DFT results

When Au(111) on a Nb2O5(100) substrate is calculated with r2SCAN+rVV10 (remark: this method failed a lab check: a work of adhesion's change between two substrates), the work of separation is 0.590 J/m², the work of adhesion (at most twice the metal's surface energy) is 0.586 J/m² and the contact angle is 121 degrees.
When CdZnTe2(100) [zincblende (110)] deposited on ScAlN2(100) [wurtzite (11-20)] is calculated with r2SCAN+rVV10, the work of separation is 0.79 J/m², the shortest distance across is 1.91 Å and the interface dipole is 2.00 eV.
When Pt(111) deposited on Sr3GaN3(0001) is calculated with r2SCAN+rVV10 (remark: this method failed a lab check: work of separation), the work of separation is 2.19 J/m².
We ran r2SCAN+rVV10 on HfN(100) deposited on Cu3PSe4(010) (remark: this method failed a lab check: work of separation) and found that its work of separation is 2.03 J/m².
When P42/mnm IrO2(110) on P42/mnm RuO2(110) is calculated with r2SCAN+rVV10, the work of separation is 3.81 J/m², the shortest distance across is 1.93 Å and the contact potential is 0.545 eV.
When P42/nmc Nb4O5(101) on P63mc PbI2(0001) [4H polytype] is calculated with r2SCAN+rVV10 (remark: this method failed a lab check: work of separation), the work of separation is 0.768 J/m².
When NaI(100) deposited on YPtSb(100), fit 2 is calculated with r2SCAN+rVV10, the work of separation is 0.808 J/m², the shortest distance across is 3.08 Å and the interface dipole is -1.23 eV.
We ran r2SCAN+rVV10 on La2BiO2(103) deposited on CaGa2As2(10-14) (remark: this method failed a lab check: work of separation) and found that its work of separation is 1.33 J/m².
We ran r2SCAN+rVV10 on bilayer LaOBr and found that its work of separation is 0.401 J/m², its shear stiffness is 58.9 GPa/nm and its gap between the layers' outermost nuclei is 2.13 Å.
When hexagonal CuAlO2(10-10) deposited on GaAs(100) is calculated with r2SCAN+rVV10, the work of separation is 0.596 J/m², the shortest distance across is 2.03 Å and the interface dipole is -0.622 eV.
We ran r2SCAN+rVV10 on ScSi(010) deposited on TiN(100), fit 2 and found that its work of separation is 1.45 J/m², its shortest distance across is 2.18 Å and its contact potential is -0.103 eV.
When InGaAs2(100) [zincblende (110)] deposited on ZnSnAs2(110) is calculated with r2SCAN+rVV10, the work of separation is 1.57 J/m², the shortest distance across is 2.43 Å and the interface dipole is 0.0604 eV.
We ran r2SCAN+rVV10 on SrZn2P2(0001) deposited on Mg2Si(111) and found that its work of separation is 0.99 J/m², its shortest distance across is 2.64 Å and its interface dipole is 1.03 eV.
When Na(110) on TaN(10−10) (tungsten carbide structure) is calculated with r2SCAN+rVV10, the work of separation is 1.34 J/m², the work of adhesion (at most twice the metal's surface energy) is 0.53 J/m², the contact angle is 0 degrees and the spacing is 2.26 Å.
When CuInO2(11-20) deposited on InGaP2(100) [zincblende (110)] is calculated with r2SCAN+rVV10, the work of separation is 0.949 J/m², the shortest distance across is 1.94 Å and the interface dipole is -0.860 eV.
When MgH2(110) deposited on YCuO2(11-22) is calculated with r2SCAN+rVV10, the work of separation is 1.21 J/m², the shortest distance across is 1.98 Å and the interface dipole is 0.77 eV.
When NdNbO4(010) deposited on Si(110), fit 4 is calculated with r2SCAN+rVV10, the work of separation is 1.24 J/m², the shortest distance across is 1.68 Å and the interface dipole is -1.22 eV.
We ran r2SCAN+rVV10 on Sr(001) on a baddeleyite-type ZrO2(001) substrate (remark: this method failed its lab check) and found that its work of separation is 1.36 J/m², its work of adhesion (at most twice the metal's surface energy) is 0.84 J/m² and its contact angle is 0 degrees.
We ran r2SCAN+rVV10 on Fm-3m Rh(110) on Fm-3m Ir(110), fit 2 and found that its work of separation is 6.75 J/m², its shortest distance across is 2.70 Å and its contact potential is -0.518 eV.
When BiOF(001) deposited on Ba2ZrO4(001) is calculated with r2SCAN+rVV10, the work of separation is 0.63 J/m², the shortest distance across is 2.12 Å and the interface dipole is 1.83 eV.
We ran r2SCAN+rVV10 on tetragonal GeO2(110) deposited on InAs(110) and found that its work of separation is 1.11 J/m², its shortest distance across is 2.16 Å and its interface dipole is 1.48 eV.
We ran r2SCAN+rVV10 on WSi2(110) deposited on PbTi3O7(001) (remark: this method failed a lab check: work of separation) and found that its work of separation is 1.44 J/m².
We ran r2SCAN+rVV10 on CuS2(100) deposited on Ba2OTe(001) (remark: this method failed a lab check: work of separation) and found that its work of separation is 0.410 J/m².
We ran r2SCAN+rVV10 on CuAu(101) on a Nb2O5(110) substrate (remark: this method failed a lab check: a work of adhesion's change between two substrates) and found that its work of separation is 0.80 J/m², its work of adhesion (at most twice the metal's surface energy) is 0.80 J/m² and its contact angle is 115 degrees.